First-principles data

## tetragonal (H5O2)2(SO4) in P-421c
r2SCAN+rVV10 results
energy separation between the two highest valence bands: 0.00 eV